Calculated properties

With r2SCAN, we obtain for the iron cobalt hydride Fe2Co6H (space group Fm-3m) a cell volume of 361.8 Å³ and a number of formula units Z of 4. Calculations on the sodium lithium aluminum oxide Na3LiAl4O8 (space group C2) with PBEsol yield a cell volume of 388.8 Å³ and a number of formula units Z of 2. With HSE06, we obtain for AuCuBrI (space group P3m1) a unit cell volume (4 atoms) of 115.3 Å³. Calculations on AuSi4As2 (space group C2/m) with PBEsol yield a volume of the conventional unit cell (14 atoms) of 262.9 Å³ and a volume per atom of 18.78 Å³. With r2SCAN+U, we obtain for the copper cobalt fluoride CuCoF6 (space group C2/m) a cell volume V of 388.2 Å³ and a number of formula units Z of 4. With HSE06, we obtain for Ag2CdSnSe2Te2 (space group Fmm2) a cell volume V of 995.4 Å³ and a number of formula units Z of 4. With PBEsol, we obtain for the copper indium aluminum telluride Cu2InAlTe4 (space group I-4) a conventional cell volume of 450.0 Å³ and a number of formula units Z of 2. Calculations on the neodymium cobalt boride Nd5Co21B4 (space group P6/mmm) with PBE yield a volume of the unit cell of 393.3 Å³ and a number of atoms in the cell of 30. With r2SCAN, we obtain for MgZnF4 (space group I41md) a cell volume V (24 atoms) of 268.6 Å³ and a volume per atom of 11.19 Å³. Calculations on the sodium vanadium chloride Na5V3Cl12 (space group P-62m) with r2SCAN+U yield a unit-cell volume of 438.2 Å³ and a number of formula units Z of 1. With rev-vdW-DF2, we obtain for SnGeTe2 (space group Pmn21) a unit-cell volume of 240.9 Å³ and a number of formula units Z of 2. With r2SCAN, we obtain for LaCuOS (space group P4/nmm) a conventional cell volume of 135.2 Å³ and a number of atoms in the cell of 8.